First-principles data

PBEsol gives monoclinic CdN₆ (C2, no. 5) (-1.2% uniaxial deformation along [100]) a lowest optical-branch frequency at the BZ center (negative for an imaginary mode) of 50.31 cm⁻¹, a mean high-frequency relative permittivity of 3.479 and a direction-averaged n(0) of 1.865. vdW-DF3-opt2 gives tetragonal Sr₂MgBN₃ (P4/mmm, no. 123) a lowest optical-branch frequency at the BZ center (negative for an imaginary mode) of -193.5 cm⁻¹. PBEsol gives rhombohedral GaAl₃BP₅ (R3m, no. 160) ((0001) plane strained biaxially by +1%) a lowest optical-branch frequency at the BZ center (negative for an imaginary mode) of 65.58 cm⁻¹. PET-OMat-S (machine-learned potential) gives Ca3WO6 (P21/c) (+1.2% biaxial strain in the (100) plane) a lowest optical-branch frequency at the BZ center (negative for an imaginary mode) of 77.26 cm⁻¹. PET-MAD-S 1.6 (machine-learned potential) gives rhombohedral InGa₄P₂Sb₃ (R3m, no. 160) (using the InGa₄P₂As₃ cell parameters) a lowest optical-branch frequency at the BZ center (negative for an imaginary mode) of 26.02 cm⁻¹. PBEsol predicts that hexagonal Sn₂PbSi (P6̄m2, no. 187) (-2% uniaxial deformation along [0001]) has a lowest optical-branch frequency at the BZ center (negative for an imaginary mode) of 15.97 cm⁻¹. PBEsol predicts that hexagonal Zr₄AlAsN₂ (P6̄m2, no. 187) has a lowest optical-branch frequency at the BZ center (negative for an imaginary mode) of 92.95 cm⁻¹, an e-ph resistivity at room temperature (I ∥ ab) of 36.36 μΩ·cm, a c-axis resistivity due to electron-phonon scattering at room temperature of 48.73 μΩ·cm, a λep of 0.338 and an electronic MFP λe (T = 300 K) of 7.209 nm. PET-OMat-S (machine-learned potential) gives tetragonal HfW (P4/nmm, no. 129) a lowest optical-branch frequency at the BZ center (negative for an imaginary mode) of 99.09 cm⁻¹. HSE06 predicts that cubic ScNi₅ (F4̄3m, no. 216) ((111) plane strained biaxially by +0.8%) has a lowest optical-branch frequency at the BZ center (negative for an imaginary mode) of 113.5 cm⁻¹. MACE-MPA-0 (machine-learned potential) gives K3ClI2 (P-3m1) a lowest optical-branch frequency at the BZ center (negative for an imaginary mode) of 39.79 cm⁻¹. SOGGA11 predicts that tetragonal SrMg₂P₂ (I4/mmm, no. 139) has a lowest optical-branch frequency at the BZ center (negative for an imaginary mode) of 43.56 cm⁻¹, a mean high-frequency relative permittivity of 7.903 and a direction-averaged n(0) of 2.811. r2SCAN predicts that rhombohedral MgScCu₃Ag (R3m, no. 160) has a lowest optical-branch frequency at the BZ center (negative for an imaginary mode) of 81.09 cm⁻¹.